[PET-OMat-S (machine-learned potential)] ZrTiVSi₃ (space group Amm2): unit cell volume (Z = 2) = 187.3 Å³
[rev-vdW-DF2] PbCd₂S₃ (space group Imm2): cell volume = 348.1 Å³, number of atoms in the cell = 12